DFT results

| formula | space group | method | remark | result |
|---|---|---|---|---|
| LuFeSn3Ge | Cmmm | DFT (PBE) | - | unit-cell volume 531.8 Å³; number of formula units Z 4 |
| intermetallic V7Cr2Ni6 | P2/m, monoclinic | DFT (PBE) | - | unit-cell volume (30 atoms) 359.4 Å³; volume per atom 11.98 Å³ |
| intermetallic Mg4ZnCd3Hg4 | P-43m, cubic | PET-OMAD-S (machine-learned potential) | - | unit-cell volume 276.6 Å³; number of formula units Z 1 |
| Cu2InGaO4 (copper indium gallium oxide) | P-3m1, trigonal | r2SCAN+rVV10 | - | unit-cell volume 97.12 Å³; number of atoms in the cell 8; volume per atom 12.14 Å³ |
| MgZn3C4O12 | R-3, rhombohedral | DFT (r2SCAN) | - | unit-cell volume (hexagonal axes) 559.2 Å³; number of atoms in the cell 60; volume per atom 9.320 Å³ |
| AuGaTe2 (gold gallium telluride) | I-42d, tetragonal | DFT (r2SCAN) | - | unit-cell volume (16 atoms) 481.1 Å³; volume per atom 30.07 Å³ |
| ZrTiNi2 | Pm | DFT (PBEsol) | - | unit-cell volume 59.19 Å³; number of formula units Z 1 |
| intermetallic CrMo2Pt6Zn3 | Cmmm, orthorhombic | DFT (PBEsol) | not the ground state | unit-cell volume (24 atoms) 341.5 Å³; volume per atom 14.23 Å³ |
| hcp Ru | P63/mmc | DFT (PBEsol) | - | unit-cell volume (2 atoms) 26.60 Å³ |
| PbWO5 (lead tungsten oxide) | Pm, monoclinic | DFT (r2SCAN) | - | unit-cell volume 193.8 Å³; number of formula units Z 2 |
| InMg8Sb7F40 | P1, triclinic | DFT (r2SCAN) | - | unit-cell volume 758.2 Å³; number of formula units Z 1 |
| zeta-Nb2O5 | - | DFT-LDA | - | unit-cell volume (Z = 4) 325.3 Å³ |